DFT results

compound  space group  theory  result
Tl4PbTe3  I4/mcm  r2SCAN+rVV10  unit cell volume 1034 Å³; number of atoms in the cell 32
BaCdSbF  P4/nmm  PBEsol  unit cell volume (Z = 2) 199.7 Å³
PdKCsH6  F-43m, #216  LAK  unit cell volume 654.1 Å³; number of atoms in the cell 36
Ba2OsH6  Fm-3m  MS1  unit cell volume 523.5 Å³; number of atoms in the cell 36
Li6NBr3  I4/m  PBE  unit cell volume 360.1 Å³; number of formula units Z 2
FrMgAuS2  Cmme  r2SCAN+rVV10  unit cell volume 544.2 Å³; number of atoms in the cell 20; volume per atom 27.21 Å³
BeMg7Se8  P3m1, #156  PBEsol  unit cell volume 397.1 Å³; number of formula units Z 1
SnSc2CdO6  P-6m2, #187  r2SCAN  unit cell volume 131.9 Å³; number of atoms in the cell 10
TaIr6InB  F-43m  r2SCAN  unit cell volume (36 atoms) 514.4 Å³; volume per atom 14.29 Å³
MgSrBaB2S6  Cm, #8  PET-MAD-S 1.6 (machine-learned potential)  unit cell volume 481.2 Å³; number of formula units Z 2
Zn6CdSnSe8  P-42m, #111  PET-OMat-S (machine-learned potential)  unit cell volume (Z = 1) 418.0 Å³
GaNb6As  Pm-3, #200  r2SCAN+rVV10  unit cell volume (Z = 1) 135.2 Å³; volume per atom 16.90 Å³
RhTi2  I4/mmm, #139  PBEsol  unit cell volume (6 atoms) 88.89 Å³; volume per atom 14.82 Å³
BiAlRh4Zr2  R-3m, #166  rVV10  unit cell volume (hexagonal axes, 24 atoms) 427.3 Å³
SnAg3  Fm-3m, #225  LAK  unit cell volume (Z = 4) 336.0 Å³
Cd5MgS4TeSe  Cm, #8  r2SCAN  unit cell volume (24 atoms) 648.8 Å³